Simulation summary

* high-k/metal gate stack of MoC, 2.8 nm HfO₂ and 0.7 nm interfacial SiO₂ with 1 Al at the cap plane, 3 atom(s) missing from the O plane and 4 missing from the contact plane: VASP (PBE) Vth 0.667 V, log10(JG) -11.1 A/cm², channel charge density 0.467 10¹²/cm², EWF 4.89 eV